CuAu-ordered Ga2PAs (P-4m2) by rMS-RPBEl => cell volume 87.86 Å³, number of formula units Z 1
Al6 Co1 Cu3 (P3m1) by hybrid DFT (HSE06) => volume of the unit cell 143.0 Å³, number of formula units Z 1
Cu3 Li1 (Pm-3m) by PET-OMAD-S (machine-learned potential) => conventional cell volume 45.64 Å³, number of formula units Z 1, volume per atom 11.41 Å³
S2 Sb1 Sn1 Y4 (P2/m) by WC => cell volume V (Z = 1) 196.7 Å³, volume per atom 24.59 Å³
As2GaAlN4 (P3m1) by SevenNet-l3i5 (machine-learned potential) (remark: doubtful: it relaxed to a cell whose proportions differ from the given one's by over 8%) => unit cell volume 105.9 Å³, number of formula units Z 1
Ag1 Cu1 Ga1 Ir1 (F-43m) by DFT (LDA) => unit cell volume (Z = 4) 216.6 Å³, volume per atom 13.54 Å³
CdHgSeTe (P3m1) by Stillinger-Weber (force field) => unit cell volume 122.7 Å³, number of formula units Z 1
tristrontium dinitride (C2/m) by PET-OMat-S (machine-learned potential) => volume of the conventional unit cell (30 atoms) 671.1 Å³
NaCl-type indium monoantimonide by MACE-MPA-0 (machine-learned potential) => unit cell volume 228.7 Å³, number of formula units Z 4, volume per atom 28.59 Å³
L10 PdFe (P4/mmm) by DFT (LDA) => unit cell volume 25.50 Å³, number of formula units Z 1
Dy3 Si4 Sr1 (P21/m) by r2SCAN+rVV10 => unit-cell volume 361.3 Å³, number of formula units Z 2
Ga1 N6 Sc5 (P2/m) by DFT-PBEsol => unit cell volume 130.7 Å³, number of formula units Z 1
Pd7 Sr1 (Fm-3m) by SevenNet-l3i5 (machine-learned potential) => unit cell volume 543.0 Å³, number of formula units Z 4, volume per atom 16.97 Å³
vacancy-ordered double perovskite Rb2SnBr6 (Fm-3m) by DFT-PBE => volume of the conventional unit cell (Z = 4) 1332 Å³, volume per atom 36.99 Å³
Hf1 Lu1 O6 Ta1 (C2/c) by DFT-PBE => cell volume 451.8 Å³, number of atoms in the cell 36, volume per atom 12.55 Å³
Au1 Cu1 Pd1 Sn1 (Pmm2) by MACE-MPA-0 (machine-learned potential) => volume of the unit cell (8 atoms) 134.8 Å³
CaMgTi4O8 (Amm2) by r2SCAN+D3(BJ) => unit-cell volume (Z = 2) 282.9 Å³
willemite-II trisilicon tetranitride by DFT-PBE => volume of the unit cell (Z = 4) 276.0 Å³
Ba3MoO6 (C2/m) by r2SCAN+D3(BJ) => cell volume (Z = 2) 333.9 Å³
YFeSc2O6 (P21) by r2SCAN+U => unit cell volume 226.0 Å³, number of formula units Z 2
Ti5HfCN5 (P3m1) by vdW-DF2 => cell volume V 127.6 Å³, number of atoms in the cell 12, volume per atom 10.63 Å³
Se8 Si1 Ti3 (C2/m) by GFN1-xTB (tight binding) => unit cell volume (24 atoms) 454.2 Å³
La2 S5 Zr1 (Pnma) by PBE0 => unit cell volume 701.4 Å³, number of atoms in the cell 32, volume per atom 21.92 Å³
Li1 Na1 O3 Pb1 (C2/m) by DFT (r2SCAN) => unit-cell volume (24 atoms) 288.2 Å³
Nb3Se (Pm-3n) by SevenNet-l3i5 (machine-learned potential) => unit cell volume (8 atoms) 137.0 Å³
aluminium orthophosphate (P-43n) by r2SCAN+rVV10 => unit cell volume 682.6 Å³, number of atoms in the cell 36, volume per atom 18.96 Å³
AlCo3 (Pm-3m) by PET-OMat-S (machine-learned potential) => unit cell volume 45.58 Å³, number of formula units Z 1, volume per atom 11.39 Å³
D022 titanium trialuminide by LAK => conventional cell volume 126.6 Å³, number of formula units Z 2
HfZrSe2Te2 (Pm) by PBE+D3(BJ) => conventional cell volume (6 atoms) 159.0 Å³
MnP-type chromium(III) phosphide by DFT-PBEsol => unit cell volume (8 atoms) 93.84 Å³, volume per atom 11.73 Å³
Li2Ag3 (I4/mmm) by DFT (r2SCAN) => cell volume V (10 atoms) 159.1 Å³, volume per atom 15.91 Å³
Cl2 Cs3 I2 K1 (I4/mmm) by DFT (r2SCAN) => unit cell volume 792.1 Å³, number of formula units Z 2, volume per atom 49.51 Å³